Simulation summary

PBEsol predicts that KYNb2O6 (I-42m) has a unit cell volume (20 atoms) of 247.2 Å³ and a volume per atom of 12.36 Å³.

PET-OMat-S (machine-learned potential) gives Sc$_{2}$IrNiPt$_{2}$ (C2/m) a unit cell volume (12 atoms) of 197.0 Å³ and a volume per atom of 16.41 Å³.

r2SCAN predicts that Pb$_{3}$Zr$_{2}$TiO$_{9}$ (Amm2) has a conventional cell volume (Z = 2) of 418.6 Å³.

r2SCAN+rVV10 predicts that V(SH)S (P2$_{1}$/m) has a cell volume (8 atoms) of 133.7 Å³ and a volume per atom of 16.71 Å³.

r2SCAN predicts that ordered Mg$_{0.5}$Zn$_{0.5}$O (P3m1) has a cell volume (4 atoms) of 47.23 Å³.

HSE06 predicts that LiVMoS$_{4}$ (Pmma) has a unit cell volume of 229.2 Å³, a number of atoms in the cell of 14 and a volume per atom of 16.37 Å³.

BEEF-vdW predicts that cubic BaSnO$_{3}$ has a volume of the conventional unit cell of 73.45 Å³, a number of atoms in the cell of 5 and a volume per atom of 14.69 Å³.

PBEsol gives Hf$_{2}$Cr$_{3}$CN$_{4}$ (R$\bar{3}$m) a volume of the conventional unit cell (hexagonal axes, 30 atoms) of 294.9 Å³.

HSE06 predicts that Pb$_{3}$ZnSTe$_{3}$ (R3m) has a volume of the conventional unit cell (hexagonal axes, 24 atoms) of 885.4 Å³ and a volume per atom of 36.89 Å³.

SCAN gives CaBi$_{2}$Mn$_{3}$O$_{11}$ (Pn$\bar{3}$) a volume of the unit cell of 738.5 Å³ and a number of formula units Z of 4.

HSE06 gives MgIn$_{2}$SnAs$_{4}$ (Aem2) a unit cell volume (32 atoms) of 895.0 Å³.

GAM predicts that Ga$_{2}$Al$_{4}$AsP$_{5}$ (P3m1) has a cell volume V of 253.6 Å³, a number of formula units Z of 1 and a volume per atom of 21.14 Å³.

r2SCAN+D3(BJ) gives BeZn3Se4 (P-4m2) a conventional cell volume of 167.5 Å³ and a number of atoms in the cell of 8.

WC predicts that Na3BrI2 (P-3m1) has a conventional cell volume (6 atoms) of 185.7 Å³.

PBEsol predicts that TiCo (Pm$\bar{3}$m) (remark: not the ground state) has a cell volume (Z = 1) of 25.33 Å³.

PBEsol predicts that ordered Sr$_{0.5}$Ca$_{0.5}$IrSi (P4mm) has a cell volume (6 atoms) of 125.8 Å³.